DFT (r2SCAN) run on NbGe in #198 finished: minimum plasma frequency over all directions = 3.96 eV, largest principal value of the plasma frequency tensor = 3.96 eV, ωp (E ∥ a) = 3.96 eV, ωp,b = 3.96 eV, intraband plasma frequency for c-axis polarisation = 3.96 eV, RMS Fermi velocity vF,rms = 5.31 10⁵ m/s